Sr2PdAl2 (1 1 1) surface (C2/c) by r2SCAN => surface energy 0.80 J m-2
CaRh3C (Pm-3m), (111) surface by r2SCAN => surface energy 1.73 J m-2